Calculations on a P-on-Si substitution adjacent to H at an interstitial site in β-Si3N4 with r²SCAN yield a metastable (+/2+) CTL above the VBM of 2.51 eV, a metastable (0/+) CTL above the VBM of 0.76 eV, a metastable (−/0) CTL above the VBM of 3.77 eV and a metastable (2−/−) CTL above the VBM of 3.53 eV.
With r2SCAN+U, we obtain for Bi2MnF11 in C2/c a Drude plasma frequency of 1.78 eV, a r.m.s. Fermi speed of 4.00 ×10⁵ m/s, a ρλ of 64.0 ×10⁻¹⁶ Ω m², a plasma frequency along the direction where it is lowest of 1.42 eV, a maximum plasma frequency of 2.09 eV and a ρ_0λ along the best axis of 51.3 ×10⁻¹⁶ Ω m².